Computed values

Task: estimate the LDA result for Ti3S5Te (P31m).
Answer: cell volume 169.3 Å³ and number of atoms in the cell 9

Q: What does r²SCAN give for Ba3BiO6 (P21/c)?
A: The volume of the unit cell is 367.8 Å³ and the number of atoms in the cell is 20.

Task: estimate the RPBE result for Lu2ScGa9 (P-3m1).
Answer: cell volume (Z = 1) 231.1 Å³ and volume per atom 19.26 Å³

Q: What does r²SCAN give for RbNpO3 (Pm-3m)?
A: The unit cell volume (Z = 1) is 80.00 Å³ and the volume per atom is 16.00 Å³.

Task: estimate the GGA-PBEsol result for Mg4AlSn (P4/mmm).
Answer: unit cell volume 148.8 Å³ and number of atoms in the cell 6

Task: estimate the r2SCAN+rVV10 result for CsIBr2 (Cmcm).
Answer: cell volume (Z = 4) 655.0 Å³ and volume per atom 40.94 Å³

Task: estimate the SevenNet-0 (machine-learned potential) result for SrH4As2O8 (P-1).
Answer: conventional cell volume (30 atoms) 371.1 Å³

Task: estimate the r2SCAN+U result for MgV6O15 (P1).
Answer: cell volume V 256.1 Å³ and number of atoms in the cell 22

Task: estimate the rev-vdW-DF2 result for PbSi3C6 (R3m).
Answer: unit-cell volume (hexagonal axes, Z = 3) 336.0 Å³

Q: What does GGA-PBEsol give for CaMg2CdN2I2 (Cmm2)?
A: The volume of the conventional unit cell (16 atoms) is 388.6 Å³.

Task: estimate the r²SCAN result for fluorite-type LuH2.
Answer: volume of the conventional unit cell (12 atoms) 124.4 Å³ and volume per atom 10.37 Å³

Q: What does r²SCAN give for LuCl3 (P63/m)?
A: The unit cell volume (Z = 2) is 211.1 Å³ and the volume per atom is 26.38 Å³.

Q: What does PET-OMat-S (machine-learned potential) give for ZrC2 (P6/mmm)?
A: The unit-cell volume (Z = 1) is 29.91 Å³ and the volume per atom is 9.972 Å³.

Q: What does EAM (force field) give for Co6PtPd (P4/mmm)?
A: The conventional cell volume (Z = 1) is 96.52 Å³ and the volume per atom is 12.06 Å³.

Q: What does PBE+U give for Cd2Mn3O8 (C2/m)?
A: The cell volume V (26 atoms) is 308.4 Å³ and the volume per atom is 11.86 Å³.

Q: What does EAM (force field) give for FePd5Cu6 (Immm)?
A: The volume of the unit cell is 316.7 Å³ and the number of atoms in the cell is 24.

Task: estimate the OFR2 result for Y2SbSe (C2/m).
Answer: conventional cell volume (Z = 2) 209.7 Å³

Task: estimate the optB88-vdW result for SnGe7SSe5Te2 (Pm).
Answer: cell volume V 428.5 Å³ and number of formula units Z 1

Task: estimate the GGA-PBE result for Ac2Pt2Pb (P4/mbm).
Answer: volume of the unit cell 278.4 Å³ and number of atoms in the cell 10

Q: What does HSE06 give for CuZn2AlSe4 (Pm)?
A: The cell volume V (8 atoms) is 181.1 Å³.

Task: estimate the PET-OMAD-S (machine-learned potential) result for HfSiC2 (Cm).
Answer: cell volume V (Z = 4) 203.5 Å³ and volume per atom 12.72 Å³

Task: estimate the r²SCAN result for Pd5PbAs (P4/mmm).
Answer: volume of the unit cell (7 atoms) 117.4 Å³

Task: estimate the HSE06 result for K2Ca2I5Br (Amm2).
Answer: conventional cell volume 798.8 Å³ and number of formula units Z 2

Q: What does GGA-PBEsol give for AlInF4 (C2/c)?
A: The volume of the conventional unit cell is 323.4 Å³ and the number of formula units Z is 4.

Q: What does r2SCAN+rVV10 give for Bi3SbS6 (P21/m)?
A: The conventional cell volume is 501.0 Å³ and the number of formula units Z is 2.

Task: estimate the SevenNet-l3i5 (machine-learned potential) result for NaTaP2 (R-3m).
Answer: unit-cell volume (hexagonal axes, Z = 3) 230.5 Å³

Q: What does rev-vdW-DF2 give for Cr4OS3I4 (Pmm2)?
A: The unit cell volume is 289.6 Å³, the number of formula units Z is 1 and the volume per atom is 24.14 Å³.

Task: estimate the LDA result for gamma-TiCu (P4/nmm).
Answer: conventional cell volume 53.38 Å³ and number of atoms in the cell 4

Q: What does SCAN+rVV10 give for AlN (F-43m)?
A: The cell volume (8 atoms) is 82.81 Å³.

Q: What does vdW-DF give for Li6PO5Br (F-43m)?
A: The unit-cell volume (Z = 4) is 612.8 Å³.

Task: estimate the PET-MAD-S 1.6 (machine-learned potential) result for W3B (Cmcm).
Answer: unit cell volume (Z = 4) 212.7 Å³ and volume per atom 13.29 Å³

Task: estimate the GGA-PBEsol result for SnWO5 (Pm).
Answer: cell volume 95.01 Å³ and number of formula units Z 1